[HSE06] Mn₂EuAs₂ [P3̄m1, no. 164]: calculated bandgap energy = 0.43 eV
[HSE06] ZrPu₂NiS₅ [Cmc2₁, no. 36]: calculated bandgap energy = 0.26 eV
[GGA-PBEsol] Hg₂SeTe [P3m1, no. 156], using the Cd₂SeTe cell parameters: calculated bandgap energy = 0.00 eV
[r²SCAN] Ga₄Ni₄Ba₃ [I4̄3m, no. 217]: calculated bandgap energy = 0.00 eV
[r²SCAN] CaMgNb2O6 [P42/nmc]: calculated bandgap energy = 0.00 eV
[r²SCAN] (100) SrRbSb surface [P4/nmm, no. 129], t_film = 8.4 Å: calculated bandgap energy = 0.95 eV
[HSE06] C₂₈H₁₆Cu₂F₈N₂O₁₀ [P1̄, no. 2]: calculated bandgap energy = 4.11 eV
[r2SCAN0] KH [Fm3̄m, no. 225]: calculated bandgap energy = 5.46 eV